## ilmenite cadmium metastannate
r²SCANh results
net magnetic moment: 0.00 μB/formula unit

## ThCuAu8 (space group Cmcm)
r2SCAN meta-GGA results
net magnetic moment: 0.00 μB/formula unit

## Ba5InTe6 (space group C2/m)
r²SCAN+rVV10 results
net magnetic moment: 0.00 μB/formula unit

## tungsten rhodium boride (WRhB) (space group Pnma)
DFT (PBE) results
net magnetic moment: 0.00 μB/formula unit